Ag₂CdP₈ (space group P2₁/c), temperature: 300; r2SCAN+rVV10; lattice thermal conductivity along c at 300 K by the Boltzmann equation in r2SCAN 1.20 W/(m K)
ordered Sr₀.₈Ca₀.₂O (space group R3̄m), temperature: 300; r²SCAN; lattice thermal conductivity along c at 300 K by the Boltzmann equation in r2SCAN 7.04 W/(m K)